[r2SCAN with HSE06 band edges] SrSc2F8 (C2/m), interstitial H (H_{i}), under the most favorable growth conditions for the defect (remark: further charges may be stable): formation energy with Fermi level in mid gap = 0.37 eV
[r2SCAN+rVV10 with HSE06 band edges] Sr2CaP2 (Ibam), C-for-P substitution (CP), under the most favorable growth conditions for the defect: formation energy with Fermi level in mid gap = 2.57 eV
[r2SCAN with HSE06 band edges] MgZn3O4 (Cm), Li-for-Zn substitution (LiZn), Wyckoff position 2a at (0.25, 0, 0.91), chemical potentials most favourable to the defect (remark: further charges may be stable): formation energy with Fermi level in mid gap = 0.77 eV
[r2SCAN with HSE06 band edges] cassiterite (SnO2), Au-for-Sn substitution (AuSn), under the most favorable growth conditions for the defect (remark: further charges may be stable): formation energy with Fermi level in mid gap = 2.73 eV
[r2SCAN with HSE06 band edges] Y2(CN2)3 (C2/m), interstitial H (H_{i}), under the most favorable growth conditions for the defect: formation energy with Fermi level in mid gap = 1.12 eV
[r2SCAN with HSE06 band edges] lapieite (CuNiSbS3), Cu-site vacancy (VCu), under the most favorable growth conditions for the defect: formation energy with Fermi level in mid gap = 0.49 eV
[r2SCAN+rVV10 with HSE06 band edges] cubic K3Sb, Te-for-Sb substitution (TeSb), under the most favorable growth conditions for the defect: formation energy with Fermi level in mid gap = -0.05 eV
[r2SCAN+rVV10 with HSE06 band edges] GeAsS (Pnna), F on S's site, in the growth that favours it most (remark: further charges may be stable): formation energy with Fermi level in mid gap = 1.37 eV